DFT results

According to r2SCAN+U, Na4Li6Cr5F24 (I41/a) has a unit-cell volume (156 atoms) of 1685 Å³.